Calculations on B2 titanium nickelide (#221) with BEEF-vdW yield a magnetic moment of 0.00 μB per formula unit. Calculations on AlGe2K3Na2S8 (#5) with r²SCAN yield a magnetic moment of 0.00 μB per formula unit. Calculations on Ge2O6V (#14) with r2SCAN+U yield a magnetic moment of 1.00 μB per formula unit. Calculations on Al4B4Be3Li (#215) with r²SCAN yield a magnetic moment of 0.00 μB per formula unit. With HSEsol, we obtain for MgMn2Te3 (P-3m1) a magnetic moment of 0.00 μB per formula unit. Calculations on ReMnAl2Sn2 (P-4m2) with rSCAN (remark: another spin order may be lower) yield a magnetic moment of 2.87 μB per formula unit. With r2SCAN+rVV10, we obtain for Be5Te4Se (R3m) a magnetic moment of 0.00 μB per formula unit. Calculations on L12 AgCu3 with r²SCAN yield a magnetic moment of 0.00 μB per formula unit. With r²SCAN, we obtain for BaCdGa3 (#119) a magnetic moment of 0.00 μB per formula unit. With r²SCAN, we obtain for Ba2CoO6Sb (#12) a magnetic moment of 0.00 μB per formula unit. Calculations on Hf8Sn(CN2)3N10 (P-3m1) with r2SCANh yield a magnetic moment of 0.00 μB per formula unit. Calculations on palladium monosilicide (#198) with r²SCAN yield a magnetic moment of 0.00 μB per formula unit. Calculations on CrMnO3 (#204) with r²SCAN yield a magnetic moment of 4.5 μB per formula unit. Calculations on Mn2Si2Y (#139) with optB86b-vdW (remark: other calculations of this phase find no net moment) yield a magnetic moment of 3.33 μB per formula unit. With r2SCAN+rVV10, we obtain for I5Nd3S2 (#62) (remark: 4f moments left out) a magnetic moment of 0.00 μB per formula unit. Calculations on CoFe2Pt (#47) with PBE (remark: another spin order may be lower) yield a magnetic moment of 7.59 μB per formula unit. Calculations on AgAuNi2 (#25) with r²SCAN (remark: another spin order may be lower) yield a magnetic moment of 0.99 μB per formula unit. Calculations on KNi2O6Sr2 (#1) with r2SCAN+U (remark: the magnetic order is undecided) yield a magnetic moment of 2.00 μB per formula unit. With r²SCAN, we obtain for CuGeMn (#189) a magnetic moment of 3.9 μB per formula unit. Calculations on BiO6Sc3 (#19) with r2SCAN+rVV10 yield a magnetic moment of 0.00 μB per formula unit. With PBEsol, we obtain for Co2Hf2InIr2Sn (#115) (remark: another spin order may be lower) a magnetic moment of 2.35 μB per formula unit. Calculations on CrCs4Te4 (#121) with GAM (remark: another spin order may be lower) yield a magnetic moment of 2.00 μB per formula unit. With r²SCAN, we obtain for B5GeSi (#14) a magnetic moment of 0.00 μB per formula unit. Calculations on Al2Fe3Si (#194) with HSE06 (remark: other calculations of this phase find no net moment) yield a magnetic moment of 6.31 μB per formula unit.